Simulation summary

compound; symmetry; functional; result
AlIn3P4; R3m; MACE-MPA-0 (machine-learned potential); "volume of the unit cell (hexagonal axes) 601.6 Å³; number of formula units Z 3; volume per atom 25.07 Å³"
Ni3Pt; P2/m; revTPSS; "conventional cell volume 47.48 Å³; number of formula units Z 1"